First-principles data

When In2Ga3AsBi4 (R3m) is calculated with PBEsol, the volume of the conventional unit cell (hexagonal axes, Z = 3) is 965.5 Å³. When AlB2-type NbB2 (P6/mmm) is calculated with PET-OMat (a learned potential that was trained on PBE), at its own relaxed structure and not DFT's, the volume of the conventional unit cell (Z = 1) is 28.05 Å³. We ran LDA on MoWSiGe3 (Cm) and found that its volume of the conventional unit cell is 170.4 Å³ and its number of formula units Z is 2. We ran r²SCAN+rVV10 on Rb2GeS3 (C2/m) and found that its volume of the conventional unit cell (Z = 4) is 719.0 Å³. When ReO3-type AlF3 is calculated with r²SCAN0, the volume of the conventional unit cell is 45.60 Å³ and the number of formula units Z is 1. When RhPd (P4/mmm) is calculated with MACE-MPA-0 (machine-learned potential), the volume of the conventional unit cell (2 atoms) is 29.49 Å³. We ran vdW-DF2 on GaInTi6N2 (P4/mmm) and found that its volume of the conventional unit cell is 151.2 Å³ and its number of formula units Z is 1. We ran N12 on AgSe (I4/m) and found that its volume of the conventional unit cell is 397.6 Å³ and its number of formula units Z is 8. We ran r²SCAN on Mg2TlSbN4 (Pmn21) and found that its volume of the conventional unit cell (16 atoms) is 229.8 Å³. We ran r²SCAN on Ta7AlN8 (Fm-3m) and found that its volume of the conventional unit cell is 663.7 Å³, its number of formula units Z is 4 and its volume per atom is 10.37 Å³. We ran r²SCAN+D3(BJ) on BiRbO2 (C2/c) and found that its volume of the conventional unit cell is 330.5 Å³, its number of atoms in the cell is 16 and its volume per atom is 20.66 Å³. When C34H24Te2 (C2/c) is calculated with SCAN+rVV10, the volume of the conventional unit cell is 2413 Å³ and the number of atoms in the cell is 240.